Calculated properties

Crystal	Space group	Functional	Result
Ca1 Y2 Zn6	P6/mmm	DFT-r2SCAN	bare intraband plasma frequency ħω_p 4.37 eV; minimum principal-axis bare plasma energy ħω_p,min 3.34 eV; lowest plasmon energy ħω_pl 7.42 eV; −ε′/ε″ (633 nm) 1.1; total solar absorptance of an opaque surface 33 %; daylight transmission at 10 nm thickness 45 %
Ga1 Pd2 Zr1	Fm-3m	DFT-r2SCAN	bare intraband plasma frequency ħω_p 4.38 eV; lowest plasmon energy ħω_pl 13.79 eV; total solar absorptance of an opaque surface 46 %; daylight transmission at 10 nm thickness 37 %; avg. Im ε_inter for λ from 800 to 2500 nm 32
B1 Pd2 Pt1	Pmmn	DFT-r2SCAN	bare intraband plasma frequency ħω_p 5.73 eV; minimum principal-axis bare plasma energy ħω_p,min 4.92 eV; lowest plasmon energy ħω_pl 22.24 eV; −ε′/ε″ (633 nm) 0.43; total solar absorptance of an opaque surface 36 %; daylight transmission at 10 nm thickness 26 %
Cd3 Th1	P63/mmc	DFT-r2SCAN	bare intraband plasma frequency ħω_p 3.62 eV; minimum principal-axis bare plasma energy ħω_p,min 3.50 eV; lowest plasmon energy ħω_pl 10.48 eV; −ε′/ε″ (633 nm) 0.43; total solar absorptance of an opaque surface 37 %; daylight transmission at 10 nm thickness 28 %
Pd2 Pt8 Ta1	C2/m	DFT-r2SCAN	bare intraband plasma frequency ħω_p 3.28 eV; minimum principal-axis bare plasma energy ħω_p,min 3.06 eV; −ε′/ε″ (633 nm) 0.61; total solar absorptance of an opaque surface 29 %; daylight transmission at 10 nm thickness 17 %; width of the hyperbolic region 0.00 eV
Ba4 Ca1 Mg3	Pmmm	DFT-r2SCAN	bare intraband plasma frequency ħω_p 2.59 eV; minimum principal-axis bare plasma energy ħω_p,min 2.25 eV; lowest plasmon energy ħω_pl 7.11 eV; −ε′/ε″ (633 nm) 0.48; total solar absorptance of an opaque surface 41 %; daylight transmission at 10 nm thickness 44 %
UCo3B2	P6/mmm	DFT-r2SCAN	bare intraband plasma frequency ħω_p 3.68 eV; minimum principal-axis bare plasma energy ħω_p,min 2.32 eV; lowest plasmon energy ħω_pl 14.74 eV; total solar absorptance of an opaque surface 40 %; daylight transmission at 10 nm thickness 17 %; width of the hyperbolic region 0.00 eV
Ta1 W1	P21/m	DFT-r2SCAN	bare intraband plasma frequency ħω_p 7.36 eV; minimum principal-axis bare plasma energy ħω_p,min 7.12 eV; −ε′/ε″ (633 nm) 0.09; total solar absorptance of an opaque surface 36 %; daylight transmission at 10 nm thickness 21 %; avg. Im ε_inter for λ from 800 to 2500 nm 24
Hf2Ru5AlB2	P4/mbm	DFT-r2SCAN	bare intraband plasma frequency ħω_p 3.67 eV; minimum principal-axis bare plasma energy ħω_p,min 2.71 eV; lowest plasmon energy ħω_pl 22.69 eV; total solar absorptance of an opaque surface 49 %; daylight transmission at 10 nm thickness 28 %; width of the hyperbolic region 0.00 eV
I3 La3 P1	I4132	r²SCAN+rVV10	bare intraband plasma frequency ħω_p 1.70 eV; lowest plasmon energy ħω_pl 14.48 eV; total solar absorptance of an opaque surface 66 %; daylight transmission at 10 nm thickness 76 %; avg. Im ε_inter for λ from 800 to 2500 nm 15
Co3 W1	I4/mmm	DFT-r2SCAN	bare intraband plasma frequency ħω_p 4.53 eV; minimum principal-axis bare plasma energy ħω_p,min 4.36 eV; lowest plasmon energy ħω_pl 17.60 eV; total solar absorptance of an opaque surface 38 %; daylight transmission at 10 nm thickness 12 %; width of the hyperbolic region 0.00 eV
NiRu2Al3	Cmmm	DFT-r2SCAN	bare intraband plasma frequency ħω_p 5.00 eV; minimum principal-axis bare plasma energy ħω_p,min 4.15 eV; −ε′/ε″ (633 nm) 0.08; total solar absorptance of an opaque surface 45 %; daylight transmission at 10 nm thickness 33 %; avg. Im ε_inter for λ from 800 to 2500 nm 21
Co5 Ta1	Cmmm	DFT-r2SCAN	bare intraband plasma frequency ħω_p 3.96 eV; minimum principal-axis bare plasma energy ħω_p,min 2.91 eV; lowest plasmon energy ħω_pl 16.16 eV; total solar absorptance of an opaque surface 39 %; daylight transmission at 10 nm thickness 12 %; width of the hyperbolic region 0.00 eV
NbRu3P2	Pmc21	DFT-r2SCAN	bare intraband plasma frequency ħω_p 2.04 eV; minimum principal-axis bare plasma energy ħω_p,min 1.40 eV; total solar absorptance of an opaque surface 44 %; daylight transmission at 10 nm thickness 14 %; width of the hyperbolic region 0.00 eV; avg. Im ε_inter for λ from 800 to 2500 nm 31
CaY2Te3	Immm	r²SCAN+rVV10	bare intraband plasma frequency ħω_p 4.42 eV; minimum principal-axis bare plasma energy ħω_p,min 3.70 eV; lowest plasmon energy ħω_pl 1.81 eV; transparency bandwidth above the plasmon resonance 0.00 eV; total solar absorptance of an opaque surface 54 %; daylight transmission at 10 nm thickness 82 %
Mg3 Pd4 Y1	P4/mmm	DFT-r2SCAN	bare intraband plasma frequency ħω_p 5.34 eV; minimum principal-axis bare plasma energy ħω_p,min 2.73 eV; lowest plasmon energy ħω_pl 10.95 eV; −ε′/ε″ (633 nm) 0.85; total solar absorptance of an opaque surface 29 %; daylight transmission at 10 nm thickness 40 %